First-principles data

V12AlAs3 (space group Pmmm)
functional: DFT (r2SCAN)
reflectivity at 450 nm: 60 %
reflectivity at 550 nm: 60 %
reflectivity at 633 nm: 62 %
reflectivity at 650 nm: 61 %

CaGd2Cu2Al7 (space group R-3m)
functional: DFT (r2SCAN)
plasma frequency: 3.56 eV
square root of the mean-square Fermi velocity: 5.09 ×10⁵ m/s
product of resistivity and mean free path: 21.1 ×10⁻¹⁶ Ω m²
lowest free-carrier plasma energy: 2.31 eV
largest principal value of ωp: 4.04 eV
best-axis ρλ: 16.5 ×10⁻¹⁶ Ω m²

NbWRu2O8 (space group Pmmm)
functional: LAK
N(E) within ~0.4 eV of EF: 0.542 states/eV per atom

Cs2AuBi(001) surface (space group P42/m)
functional: DFT (r2SCAN)
surface ionisation energy: 1.66 eV

monoclinic ZrO2 (space group P21/c), Ga on Zr's site next to Nb on Zr's site
functional: hybrid DFT (HSE06)
remark: the host may rearrange around Ga_Zr–Nb_Zr(+2)
total magnetic moment in charge state +2: 2 Bohr magnetons

BaCu5P3 (space group Cmcm)
functional: DFT (r2SCAN)
DOS at the Fermi level: 0.36 per eV per atom

Tl3BiCl6 (space group P42/m), hole transport
functional: r2SCAN + SOC
thermopower S with 1e+18 carriers/cm³ at 900 K: 707 μV K⁻¹
thermopower S with 1e+19 carriers/cm³ at 900 K: 509 μV K⁻¹
thermopower S with 1e+20 carriers/cm³ at 900 K: 312 μV K⁻¹
thermopower S with 1e+21 carriers/cm³ at 900 K: 125 μV K⁻¹

CuAsSe2 (space group Cm)
functional: r2SCAN+rVV10
EFG tensor eigenvalue Vzz for Cu: 11.1 ×10²¹ V/m²
(Vxx − Vyy)/Vzz at the Cu site: 0.14
magnitude of e²qQ/h at the Cu site: 59.0 MHz
max. NQR freq. (Cu): 29.6 MHz
EFG tensor eigenvalue Vzz for As: -16.7 ×10²¹ V/m²
(Vxx − Vyy)/Vzz at the As site: 0.07